tetragonal GaFeRh₂ (P4/mmm) / r²SCAN / incompressibility 216 GPa
LaPt4In (F-43m) / r²SCAN / incompressibility 162 GPa
cubic Pm₂O₃ (Ia3̄) / r²SCAN / incompressibility 137 GPa
Sc4RuPt3 (I4/mmm) / r²SCAN / incompressibility 152 GPa
tetragonal Ga₂CrV₅ (I4/mmm) / r²SCAN / incompressibility 161 GPa
tetragonal Au₄Pt₂Ca (I4/mmm) / r²SCAN / incompressibility 145 GPa
orthorhombic AlY₂GeSi (Imm2) / r²SCAN / incompressibility 88 GPa
hexagonal NiTaB (P6̄2m) / r²SCAN / incompressibility 287 GPa